We ran r²SCAN+rVV10 on an Ag2CdGeTe4(213) slab [I-4] (remark: may be polar) and found that its specific surface energy is 0.5 J/m2.

When a KNa2CdBiO(001) slab [Cmcm] is calculated with r²SCAN+rVV10, the specific surface energy is 0.4 J/m2.

When the (02-21) surface of Ba4IrO6 [R-3c] is calculated with r²SCAN, the specific surface energy is 0.8 J/m2.

When the (100) surface of MgSi2O5 [Ima2] is calculated with r²SCAN, the specific surface energy is 1.1 J/m2.

When the (10-10) surface of SrNi3Ge2 [P63/mmc] (3.5 Å film) is calculated with r²SCAN, the specific surface energy is 1.6 J/m2.

When a Mg5V6O10F2(100) slab [P4/mmm] is calculated with r²SCAN+U (remark: may be polar), the specific surface energy is 1.2 J/m2.

When a ScNi2Pt9CuZn3(101) slab [Pmmm] is calculated with r²SCAN, the specific surface energy is 1.6 J/m2.

We ran r²SCAN+rVV10 on the (11-1) surface of Ba2SnSb3 [Pm] and found that its specific surface energy is 0.5 J/m2.

When an intermetallic V2Mo13(110) slab [P-1] (8.3 Å film) is calculated with r²SCAN, the specific surface energy is 3.5 J/m2.

When a cubic Laves phase NaAu2(110) slab (a half layer of Au termination above NaAu) is calculated with r²SCAN, the specific surface energy is 0.8 J/m2.

When an intermetallic Nb3WIr2Pt6(010) slab [C2] is calculated with r²SCAN, the specific surface energy is 2.5 J/m2.

We ran r²SCAN+rVV10 on an ordered CdTe0.5Se0.5(100) slab [P-4m2] and found that its specific surface energy is 0.4 J/m2.

We ran r²SCAN+rVV10 on a Cs2KSbF6(001) slab [I4/m] and found that its specific surface energy is 0.1 J/m2.

When an AgCuCdSnSe4(101) slab [I-4] is calculated with r²SCAN+rVV10, the specific surface energy is 0.5 J/m2.

We ran r²SCAN on the (2-1-11) surface plane of Sr13Ca27Al2P28 (strontium calcium aluminum phosphide) [P3] (remark: may be polar) and found that its specific surface energy is 0.7 J/m2.

When an inverse Heusler Mn2NiSn(311) slab is calculated with r²SCAN, the specific surface energy is 1.1 J/m2.

We ran r²SCAN+U on a CrVO4-type titanium(III) orthophosphate(010) slab (P termination above 2 O and 2 O) and found that its specific surface energy is 1.4 J/m2.

We ran r²SCAN+rVV10 on the (100) surface of BaAg4Te3 [P4/mmm] (ending in half a plane of Ag2Te2 over BaAg2Te) and found that its specific surface energy is 0.4 J/m2.